DFT results

Pd2Co3Ni2 in R3m, -3% biaxial strain in the (11-20) plane by PBEsol+DMFT => electronic heat capacity coefficient γ 147.07 mJ/(mol K²)
TiNbAl₄ in Amm2 by PBEsol+DMFT => electronic heat capacity coefficient γ 6.612 mJ/(mol K²)